## ScZrRhCu (space group F-43m, cubic)
r2SCAN results
plasma frequency: 4.52 eV
rms Fermi velocity: 4.36 ×10⁵ m/s
resistivity times mean free path: 10.9 ×10⁻¹⁶ Ω m²